According to r²SCAN, Gd3ScC (Pm-3m) has a conventional cell volume (5 atoms) of 130.3 Å³.